Calculated properties

Formula  Symmetry  Theory  Cell volume per atom [Å³/atom]
tetragonal Sc2RhPt  P4/mmm  r2SCAN  17
LaSn2Bi2  Cmcm  r2SCAN+rVV10  30
cubic Li6Ce4F19  I23  r2SCAN+U  11
Hf4O  R-3  r2SCAN  18